## Fe2 Sc2 Zr3 (C2/m)
DFT (r2SCAN) results
net magnetic moment: 0.00 μB/atom

## Ag2 Br13 (P-1)
r²SCAN+rVV10 results
net magnetic moment: 0.00 μB/atom

## B3 Cr1 Mo1 (Cmcm)
DFT (r2SCAN) results
net magnetic moment: 0.00 μB/atom

## O4 Ti1 V1 (Pmc2_1)
r²SCAN-L results
net magnetic moment: 0.17 μB/atom

## SrCr2(SeO3)4 (P2/m)
r²SCAN+U results
net magnetic moment: 0.00 μB/atom

## As1 Fe1 O1 Sr1 (Pm)
DFT (r2SCAN) results
net magnetic moment: 0.00 μB/atom

## Al1 Co1 Fe1 Ga1 Ir2 Mn2 (Pmm2), superlattice, 1/1 stacking
hybrid DFT (HSE06) results
net magnetic moment: 1.52 μB/atom

## F13 V6 (P-1)
r²SCAN+U results
net magnetic moment: 0.26 μB/atom

## Mo1 Te4 V1 (Cm)
r²SCAN+rVV10 results
net magnetic moment: 0.00 μB/atom

## Ni1 Pd1 (R-3m)
r²SCAN+rVV10 results
net magnetic moment: 0.59 μB/atom

## Co1 La4 Mg1 (C2/c)
DFT (r2SCAN) results
net magnetic moment: 0.09 μB/atom

## C1 Ga1 Ti3 (Pm-3m)
DFT (r2SCAN) results
net magnetic moment: 0.00 μB/atom

## Fe1 Ni5 Pt6 (Cmmm)
DFT (r2SCAN) results
net magnetic moment: 0.85 μB/atom

## Ga1 Mn1 Sm1 (Pnma)
DFT (r2SCAN) results
remark: 4f moments left out
net magnetic moment: 0.00 μB/atom

## B1 Ge6 In8 O28 P1 (Cm)
DFT (r2SCAN) results
net magnetic moment: 0.00 μB/atom

## Co1 Mn1 Os2 Sn8 (P422), superlattice, 1/1 stacking
DFT (r2SCAN) results
net magnetic moment: 0.29 μB/atom

## Ti6Fe2Co3Ir (I4mm), -4.5% biaxial strain in the (110) plane, other dimensions held
DFT (r2SCAN) results
net magnetic moment: 0.30 μB/atom

## Ag3 Ba2 Sb4 Sc1 (P-4m2)
r²SCAN+rVV10 results
net magnetic moment: 0.04 μB/atom

## Mn11 Pt29 (R-3m)
DFT (r2SCAN) results
net magnetic moment: 0.82 μB/atom

## Cl6 Rb1 U1 (R-3m)
r²SCAN+U results
net magnetic moment: 0.00 μB/atom

## Ag1 Er1 Te2 (P-42_1m)
HSE06+D3 results
remark: 4f moments left out
net magnetic moment: 0.00 μB/atom

## Cu1 Si1 Zr2 (Pmn2_1)
DFT (r2SCAN) results
net magnetic moment: 0.00 μB/atom

## gallium selenide (Iba2)
vdW-DF-cx results
net magnetic moment: 0.00 μB/atom

## Bi5 O9 Sc1 (Cm)
r²SCAN+rVV10 results
net magnetic moment: 0.00 μB/atom